Computed values

GaZn (Cmcm) was studied in DFT (r2SCAN), where its cell volume equals 128.0 Å³ and its number of atoms in the cell equals 8.

Be₄Si₂O₉H₂ (Cmc2₁) was studied in LAK, where its unit cell volume equals 611.3 Å³ and its number of formula units Z equals 4.